{"compound": "triclinic C14H16N2O6Zn", "space_group": "P-1", "method": "r2SCAN+rVV10", "E_hull [meV/atom]": 138, "cohesive energy per atom [eV atom⁻¹]": 4.89, "ρ [g cm⁻³]": 1.74}
{"compound": "rhombohedral Nb3Si(PO4)6", "space_group": "R3", "method": "r2SCAN meta-GGA", "E_hull [meV/atom]": 3, "cohesive energy per atom [eV atom⁻¹]": 5.89, "ρ [g cm⁻³]": 3.17}
{"compound": "monoclinic K2Pb2Te2S", "space_group": "C2/m", "method": "r2SCAN+rVV10", "E_hull [meV/atom]": 89, "cohesive energy per atom [eV atom⁻¹]": 3.08, "ρ [g cm⁻³]": 5.02, "formation energy with SOC [eV atom⁻¹]": -0.732}
{"compound": "Pt2As2O7", "space_group": "Fd-3m", "method": "r2SCAN meta-GGA", "E_hull [meV/atom]": 286, "cohesive energy per atom [eV atom⁻¹]": 4.03, "ρ [g cm⁻³]": 8.67, "formation energy with SOC [eV atom⁻¹]": -0.678}
{"compound": "monoclinic Ac3ONSe2", "space_group": "C2/m", "method": "r2SCAN+rVV10", "E_hull [meV/atom]": 19, "cohesive energy per atom [eV atom⁻¹]": 6.04, "ρ [g cm⁻³]": 7.87, "formation energy with SOC [eV atom⁻¹]": -2.528}
{"compound": "monoclinic TbMoO4F", "space_group": "P21/c", "method": "r2SCAN meta-GGA", "remark": "4f levels left out", "E_hull [meV/atom]": 0.0, "ρ [g cm⁻³]": 5.69}
{"compound": "monoclinic K2PbZn2S4", "space_group": "C2/m", "method": "r2SCAN+rVV10", "E_hull [meV/atom]": 30, "cohesive energy per atom [eV atom⁻¹]": 3.34, "ρ [g cm⁻³]": 4.10, "formation energy with SOC [eV atom⁻¹]": -1.017}
{"compound": "BaEuI2F2", "space_group": "P4mm", "method": "r2SCAN+rVV10", "E_hull [meV/atom]": 23, "cohesive energy per atom [eV atom⁻¹]": 4.68, "ρ [g cm⁻³]": 5.99, "formation energy with SOC [eV atom⁻¹]": -3.119}